Calculated properties

According to r2SCAN, N3 Nb1 S3 Ta2 in #2 has a m<sub>h</sub>* along the heaviest direction of 3.52 mₑ, a separation ΔE between the top valence band and the next lower band at the hole band edge of 0.48 eV, a minimum interband spacing to the next-higher band over near-edge electron states of 0.02 eV, a smallest separation ΔE<sub>min</sub> to the next band for near-edge hole states of 0.39 eV, a magnitude of the exchange splitting of the conduction band edge of 0.00 eV and a depth of the highest opposite-spin valence state below the valence band maximum of 0.00 eV.
According to r²SCAN+rVV10, Ge2TeSe in P21/m has a m<sub>h</sub>* along the heaviest direction of 1.22 mₑ, a separation ΔE between the top valence band and the next lower band at the hole band edge of 0.38 eV, a minimum interband spacing to the next-higher band over near-edge electron states of 0.81 eV, a smallest separation ΔE<sub>min</sub> to the next band for near-edge hole states of 0.19 eV and a mean in-plane effective mass of holes m<sub>h</sub>* of 0.48 mₑ.
At the r²SCAN+rVV10 level, As1 Li1 Sr1 in #62 shows a m<sub>h</sub>* along the heaviest direction of 0.967 mₑ, a separation ΔE between the top valence band and the next lower band at the hole band edge of 0.11 eV and a limited electron DOS mass of 0.65 mₑ.
At the r²SCAN+rVV10 level, Al1 In1 S3 in #36 shows a m<sub>h</sub>* along the heaviest direction of 3.34 mₑ, a separation ΔE between the top valence band and the next lower band at the hole band edge of 0.47 eV, a minimum interband spacing to the next-higher band over near-edge electron states of 0.81 eV, a smallest separation ΔE<sub>min</sub> to the next band for near-edge hole states of 0.06 eV, a magnitude of the exchange splitting of the conduction band edge of 0.00 eV and a depth of the highest opposite-spin valence state below the valence band maximum of 0.00 eV.
According to r²SCAN+rVV10, Ge1 Si1 in #186 has a m<sub>h</sub>* along the heaviest direction of 0.56 mₑ, a separation ΔE between the top valence band and the next lower band at the hole band edge of 0.00 eV, a minimum interband spacing to the next-higher band over near-edge electron states of 0.04 eV, a smallest separation ΔE<sub>min</sub> to the next band for near-edge hole states of 0.00 eV and an n-type Fermi surface complexity factor N<sub>v</sub>*K* of 17.2.
According to a calculation of effective masses (r²SCAN on HSE06+D3's structure, without spin-orbit coupling), Cl1 In1 Se1 in #59 (remark: or more) has a m<sub>h</sub>* along the heaviest direction of 50 mₑ.
At the r2SCAN level, malayaite (CaSnSiO<sub>5</sub>) shows a m<sub>h</sub>* along the heaviest direction of 21.96 mₑ, a separation ΔE between the top valence band and the next lower band at the hole band edge of 0.45 eV, a minimum interband spacing to the next-higher band over near-edge electron states of 2.56 eV and a smallest separation ΔE<sub>min</sub> to the next band for near-edge hole states of 0.27 eV.
According to r2SCAN, pseudowollastonite-type BaGeO3 in C2/c has a m<sub>h</sub>* along the heaviest direction of 15.82 mₑ, a separation ΔE between the top valence band and the next lower band at the hole band edge of 0.09 eV, a minimum interband spacing to the next-higher band over near-edge electron states of 1.12 eV, a smallest separation ΔE<sub>min</sub> to the next band for near-edge hole states of 0.00 eV, a magnitude of the exchange splitting of the conduction band edge of 0.00 eV and a depth of the highest opposite-spin valence state below the valence band maximum of 0.00 eV.